Computed values

Within r2SCAN+rVV10, Eu<sub>2</sub>SeI<sub>2</sub> (R-3m, no. 166) is found to have an effective mass of electrons of 0.56 m0.